Calculated properties

We ran HSE06 on K₂LiZnBr₅ (Cmc2₁, orthorhombic) and found that its calculated least direct gap is 4.18 eV and its calculated band gap with spin-orbit coupling is 4.11 eV.